DFT (r2SCAN) run on Y₂MgAl₃ [P6₃/mmc] finished: bare intraband plasma frequency ħω_p = 3.61 eV, minimum Drude plasma frequency over polarization directions = 3.47 eV, lowest volume plasmon energy Ep = 13.68 eV, localized surface plasmon resonance quality factor −ε1/ε2 at 633 nm = 0.01, opaque-surface solar absorptance α_sol = 42 %, T_vis of a 10 nm film = 20 %
r2SCAN+rVV10 with HSE06 band edges run on AlSiSe₃ [P3̄1m], vacant silicon site (VSi), under the most favorable growth conditions for the defect (remark: further charges may be stable) finished: E_form at the VBM (q = 0) = 1.71 eV, E_form at the VBM (q = -1) = 3.02 eV, E_form at the VBM (q = -2) = 4.21 eV
DFT (r2SCAN) run on BiPS₂I₂ [Pm] (remark: doubtful: it includes the strain energy of another functional's geometry) finished: enthalpy of formation = -0.31 eV atom⁻¹
DFT (r2SCAN) run on SrCa₂LaNi₈ [R3m] finished: enthalpy of formation = -0.11 eV atom⁻¹
hybrid DFT (HSE06) run on hodgkinsonite (Zn₂MnSiO₄(OH)₂) finished: calculated bandgap energy = 2.82 eV
DFT (r2SCAN) run on BaZn₅ [P6/mmm] finished: enthalpy of formation = -0.18 eV atom⁻¹
r2SCAN+U run on NiTiAsO₆ [P3̄1c] finished: dNN(As–O) = 1.83 Å, dNN(Ti–O) = 1.96 Å, dNN(Ni–O) = 2.08 Å
r2SCAN+U run on chromium jarosite (KCr₃(SO₄)₂(OH)₆) finished: VB effective density of states at 300 K = 1.8e+20 per cm³, energy separation to the next valence band of the same spin = 0.27 eV, E_VBM − E_VBM(opposite spin) = 0.40 eV
DFT (r2SCAN) run on Ce₄CuOS₆ [P6₃mc] finished: local magnetic moment on O = -0.03 μ_B
DFT (r2SCAN) run on HfZr₂Mn₈Al [Cm] finished: ρ_calc = 7.16 g/cc, energy relative to competing phases = 50 meV per atom, cohesive energy = 4.08 eV atom⁻¹, electronic DOS g(EF) = 0.84 per eV per atom
hybrid DFT (HSE06) run on Li₂LaGdF₈ [I4̄] finished: calculated bandgap energy = 9.88 eV
r2SCAN+rVV10 run on YPaSe4 [C2/m] finished: electron effective mass me* along the b direction = 2.9 mₑ, electron effective mass in a direction tilted 2 degrees from the c axis = 7.9 mₑ
DFT (r2SCAN) run on wurtzite GaAs [P63mc] finished: sum of the elastic compliance constants s11 and s12 at 0 K = 5.72 1/TPa, elastic compliance S13 at 0 K = -0.96 1/TPa, elastic compliance S33 at 0 K = 6.47 1/TPa
r2SCAN+rVV10 with HSE06 band edges run on Pm-3m VRh3(110) on F-43m SiGe(110) (remark: this method failed a lab check: a barrier's change between two metals on one substrate) finished: electron barrier height = 0.95 eV, hole barrier height = 0.06 eV
DFT (r2SCAN) run on CaCu5-type LaNi₅, (202̄1)-oriented surface finished: work function φ = 3.70 eV [experiment: LaNi5 (phase not stated): work function 3.47 eV (1200 to 1450 K, thermionic, at maximum emission current, thermionic emission)]
r2SCAN with HSE06 band edges run on Bi₃In₅S₁₂ [C2/m], vacant bismuth site (VBi), 4i site, fractional coordinates 0.45, 0, 0.29, growth regime where this defect forms most readily (remark: further charges may be stable) finished: defect formation energy E^f for a mid-gap Fermi level = 1.02 eV